Calculated properties

We ran r²SCAN+rVV10 on a-SiZrOxNy (Si:Zr = 87:13, O:N = 43:57) (remark: a learned potential made the glass) and found that its amorphous limit of thermal conductivity (Cahill–Pohl) at 300 K is 1.4 W/m·K, its high-temperature minimum thermal conductivity (Cahill model) is 1.8 W/m·K, its speed of sound (longitudinal) is 7.91 km s⁻¹ and its transverse acoustic velocity is 4.56 km s⁻¹.